Formula	Space group	System	measured	Functional	Result
BaMg2LaFe	P4/mmm	-1% biaxial strain in the (001) plane	-	PBEsol+DMFT	γel 13.115 mJ/(mol K²)
orthorhombic ZrHf2N	Cmmm	-	-	DFT (r2SCAN)	phonon entropy at 50 K 10.0 J/(mol K); phonon entropy at 100 K 37.2 J/(mol K); phonon entropy at 200 K 83.2 J/(mol K); phonon entropy at 298 K 116.4 J/(mol K); phonon entropy at 600 K 180.8 J/(mol K); phonon entropy at 1000 K 230.8 J/(mol K)
orthorhombic TiInMnS3	Cmcm	-	-	DFT (r2SCAN)	energy above the hull (EAH) 97 meV per atom; atomization energy per atom 4.28 eV atom⁻¹; density of states at the Fermi level 0.34 per eV per atom; unrenormalized Sommerfeld coefficient γ0 4.86 mJ/(mol K²); ρ 4.46 g/cc
orthorhombic Ti4PN2	Cmcm	-	-	DFT (r2SCAN)	energy above the hull (EAH) 61 meV per atom; atomization energy per atom 6.13 eV atom⁻¹; density of states at the Fermi level 0.60 per eV per atom; unrenormalized Sommerfeld coefficient γ0 9.80 mJ/(mol K²); ρ 5.03 g/cc
SrGa2Al2	P4/nmm	-	-	DFT (r2SCAN)	energy above the hull (EAH) 27 meV per atom; atomization energy per atom 3.34 eV atom⁻¹; density of states at the Fermi level 0.19 per eV per atom; unrenormalized Sommerfeld coefficient γ0 2.20 mJ/(mol K²); ρ 4.40 g/cc
orthorhombic Au8Sr3	Immm	-	-	r²SCAN, harmonic, at constant volume	Cv (r2SCAN, harmonic, T = 298 K) 271 J/(mol K)
hexagonal Eu3K5Cl12	P-62m	-	-	r²SCAN+rVV10	energy above the hull (EAH) 0.0 meV per atom; atomization energy per atom 3.92 eV atom⁻¹; density of states at the Fermi level 0.72 per eV per atom; unrenormalized Sommerfeld coefficient γ0 33.8 mJ/(mol K²); ρ 3.01 g/cc
cotunnite-type ThS2	-	-	heat capacity 70.29 J/(mol K) (296.18 K)	DFT (r2SCAN)	constant-volume heat capacity (Cv, 50 K) 20.4 J/(mol K); constant-volume heat capacity (Cv, 100 K) 43.2 J/(mol K); constant-volume heat capacity (Cv, 200 K) 63.3 J/(mol K); constant-volume heat capacity (Cv, 298 K) 69.0 J/(mol K); constant-volume heat capacity (Cv, 600 K) 73.2 J/(mol K); constant-volume heat capacity (Cv, 1000 K) 74.4 J/(mol K)
rhombohedral Ni9Mg2Ba	R-3m	-	-	DFT (r2SCAN)	energy above the hull (EAH) 100 meV per atom; atomization energy per atom 3.93 eV atom⁻¹; density of states at the Fermi level 0.83 per eV per atom; unrenormalized Sommerfeld coefficient γ0 23.4 mJ/(mol K²); ρ 7.18 g/cc
(001) orthorhombic Ni5GeAs2 surface	Immm	film 5.6 angstroms in thickness	-	PBEsol+DMFT	γel 31.800 mJ/(mol K²)
orthorhombic Pt2Ca3As3	Cmcm	-	-	DFT (r2SCAN)	energy above the hull (EAH) 35 meV per atom; atomization energy per atom 4.43 eV atom⁻¹; density of states at the Fermi level 0.24 per eV per atom; unrenormalized Sommerfeld coefficient γ0 4.48 mJ/(mol K²); ρ 6.97 g/cc; ΔHf (incl. SOC) -1.134 eV atom⁻¹
orthorhombic Y3ONTe2	Pnma	-	-	DFT (r2SCAN)	phonon entropy at 50 K 26.6 J/(mol K); phonon entropy at 100 K 78.4 J/(mol K); phonon entropy at 200 K 160.3 J/(mol K); phonon entropy at 298 K 218.4 J/(mol K); phonon entropy at 600 K 331.8 J/(mol K); phonon entropy at 1000 K 419.3 J/(mol K)